DFT results

compound, symmetry, method, result
RbLiGa2Cl8, "R-3, No. 148", r2SCAN+rVV10, "band centre from the valence band top (filled shells, Cl 3p) -1.23 eV"
GeSeS, P21/c, r2SCAN+rVV10, "band centre from the valence band top (filled shells, S 3p) -2.44 eV"
FeIn2TeSe3, "P1, No. 1", r2SCAN+rVV10, "band centre from the valence band top (filled shells, Te 5s) -11.20 eV; electrons per atom (filled shells, Te 5p) 4.4; band centre from the valence band top (filled shells, Te 5p) -2.61 eV; electrons per atom (filled shells, Se 4p) 4.6; band centre from the valence band top (filled shells, Se 4p) -3.11 eV"
BaCuSi2As3, Pnma, r2SCAN, "band centre from the valence band top (filled shells, As 4s) -10.48 eV; electrons per atom (filled shells, As 4p) 4.0; band centre from the valence band top (filled shells, As 4p) -2.74 eV"
NbSeSCl2, "P-1, No. 2", r2SCAN+rVV10, "band centre from the valence band top (filled shells, Cl 3p) -3.59 eV"
Ag3SbI2Cl6, "C2/m, No. 12", r2SCAN+rVV10, "band centre from the valence band top (filled shells, I 5p) -1.73 eV; electrons per atom (filled shells, Cl 3p) 5.4; band centre from the valence band top (filled shells, Cl 3p) -3.41 eV"
Hg3ZrSe2Cl6, "P2_1/c, No. 14", r2SCAN+rVV10, "band centre from the valence band top (filled shells, Cl 3p) -1.71 eV"
Na3Sc3TiTe8, "R-3m, No. 166", r2SCAN+rVV10, "band centre from the valence band top (filled shells, Te 5p) -2.50 eV"
CsAcSeS, R3m, r2SCAN+rVV10, "band centre from the valence band top (filled shells, Se 4p) -0.67 eV; electrons per atom (filled shells, S 3p) 4.8; band centre from the valence band top (filled shells, S 3p) -0.96 eV"